Calculated properties

La2Sc4Si3O2 [I4/mmm] by r2SCAN -> Fermi-level DOS projected onto La 5d orbitals (per eV per La atom) 0.41, Fermi-level DOS projected onto La 4f orbitals (per eV per La atom) 0.067, Fermi-level DOS projected onto Sc 3d orbitals (per eV per Sc atom) 0.50, Fermi-level DOS projected onto Si 3p orbitals (per eV per Si atom) 0.15, Fermi-level DOS projected onto O 2p orbitals (per eV per O atom) 0.024
CsReO₂Cl₄ [P2₁/c, no. 14] by r2SCAN -> C46 -0.4 GPa
K₂Sc₉Te₁₀ [P3̄m1, no. 164] by r²SCAN+rVV10 -> exfoliation energy 33.5 meV/Å^2, exfoliation energy E_exf (dispersion term omitted) 28.1 meV/Å^2
HfRh₅Si [P4/mmm, no. 123] by r2SCAN -> Hf 5d electron count per atom (filled states) 2.9, EF-referenced center of mass of the occupied Hf 5d partial DOS -2.69 eV, Rh 4d electron count per atom (filled states) 8.3, EF-referenced center of mass of the occupied Rh 4d partial DOS -2.56 eV, Si 3p electron count per atom (filled states) 2.7, EF-referenced center of mass of the occupied Si 3p partial DOS -4.01 eV
AgAu₂O₄ [I4₁/a, no. 88] by r2SCAN -> density of states effective mass for electrons 5.1 m_0, CB effective density of states at 300 K 2.9e+20 cm⁻³, separation between the lowest conduction band and the next one of the same spin 0.00 eV, spin splitting between the conduction band edges 1.09 eV, hole eff. mass 2.1 m_0, density of states effective mass of holes 3.9 m_0
scheelite LuNbO4 [I41/a] by r2SCAN -> nearest-neighbour bond length d(Nb–O) 1.88 Å, nearest-neighbour bond length d(Lu–O) 2.29 Å
ordered Mg₀.₂Cd₀.₈O [I4̄, no. 82] by HSE06 -> calculated energy gap 1.63 eV
MgTlO₆Cl [P312, no. 149] by r2SCAN (remark: doubtful: two programs disagree under PBEsol) -> density 6.102 g/cm³, average nearest-neighbor distance ⟨dNN⟩ 1.789 Å, lattice parameter a 4.957 Å, average distance from the Cl site to its 6 nearest neighbors 1.688 Å
Y3Ru2Ga4 [C2/m] by r2SCAN -> C11 110 GPa, C12 88.5 GPa, C13 61.4 GPa, C22 165 GPa, C23 57.7 GPa, C33 171 GPa
C₁₁H₁₃BrN₂O₂S₂ [P1̄, no. 2] by r²SCAN+rVV10 -> enthalpy of formation -0.10 eV atom⁻¹
AlTa3(PO4)6 [R3], electrons by HSE06 + SOC (remark: The electrons are so heavy that they may hop rather than move in bands, which the calculation assumes) -> maximum PF/τ at 300 K 3.9 ×10¹⁰ W/(m K² s), maximum PF/τ at 600 K 4.2 ×10¹⁰ W/(m K² s), maximum PF/τ at 900 K 4.0 ×10¹⁰ W/(m K² s)
B-Ta2O5 [C2/c], interstitial Ag by r²SCAN with HSE06 band edges (remark: further charges may be stable) -> (3+/2+) level relative to the valence band maximum 1.15 eV, (3+/2+) level's depth below the conduction band minimum 3.55 eV, (2+/+) level relative to the valence band maximum 1.40 eV, (2+/+) level's depth below the conduction band minimum 3.30 eV, (+/0) level relative to the valence band maximum 4.66 eV, donor ionization energy (+/0) 0.03 eV
Mo₄Ni₃ [P6/mmm, no. 191] by EAM (force field) (remark: without LO-TO splitting) -> top zone-centre optical mode 361 cm⁻¹
Ba₂Sr₄Ge₃N₄ [Ccce, no. 68], temperature: 300 by Boltzmann equation in r²SCAN (remark: without scattering by electrons; metallic, and in good metals electrons carry most of the heat; the lattice part leaves out scattering by electrons, so may be too high) -> mean κ_lat at T = 300 K obtained by solving the phonon Boltzmann equation with r2SCAN force constants 1.56 W/m-K, lattice thermal conductivity along the least conductive direction at 300 K (BTE, r2SCAN) 1.03 W/m-K, κL,max/κL,min at 300 K (r2SCAN, BTE) 1.79
CdZn2S3 [Imm2], In substituting for Cd, 1 in 5 by PBEsol -> substitution energy 1.22 eV
Sr₃GaN₃ [Pnma, no. 62] by r2SCAN -> electric field gradient Vzz at Ga -5.85 ×10²¹ V/m², asymmetry parameter η of the Ga EFG tensor 0.06, Ga quadrupolar coupling magnitude 24.2 MHz, position of the highest-frequency peak in the gallium NQR spectrum 12.1 MHz
In₅GaN₆ [P3m1, no. 156] by PBEsol -> lowest Γ-point phonon frequency excluding acoustic modes (imaginary reported as negative) 47.65 cm⁻¹, orientation-averaged phonon thermal conductivity at 300 K 51.52 W/m-K, basal-plane (⊥ c) lattice thermal conductivity at T = 300 K 58.44 W/m-K, Tr(κL)/3 at 300 K with zero isotopic mass variance 52.27 W/m-K
CaTiBr₆ [R3̄, no. 148] by HLE17 -> median of the energy distribution of optical transitions 3.615 eV
LaCmCl6 [P-6] by r²SCAN+rVV10 -> largest on-site spin moment (sphere-integrated) 6.78 μB
SbAs₃O₂S₄ [Cm, no. 8] by rVV10 (remark: doubtful) -> harmonic average of the effective mass of holes over crystal directions 1.110 m_0
Y₀.₄O₀.₆ glass, Cl atom occupying an O site, site average by HSE06 (remark: this method failed its lab check; a learned potential made the glass; only 1 of 6 sites gave a value) -> effective Hubbard correlation energy U of the defect in the 0 charge state -0.18 eV
MnCrVSe₄ [Cm, no. 8] by r2SCAN -> Mn root mean square displacement (1D RMSD) at 298 K 0.101 Å, Cr root mean square displacement (1D RMSD) at 298 K 0.086 Å, V root mean square displacement (1D RMSD) at 298 K 0.092 Å, Se root mean square displacement (1D RMSD) at 298 K 0.089 Å
C₁₂H₁₂N₆O₈ [P2₁/c, no. 14] by r²SCAN+rVV10 shifted to the HSE06 gap -> refractive index n (λ → ∞) 1.78, high-frequency dielectric constant 3.18, refractive index at 589 nm 1.85, long-wavelength Δn 0.394, birefringence at 589 nm 0.477, Abbe number 13
Mg₃Au₈ [C2/m, no. 12] by r2SCAN -> Au 5d electron count per atom (filled states) 9.8, EF-referenced center of mass of the occupied Au 5d partial DOS -4.75 eV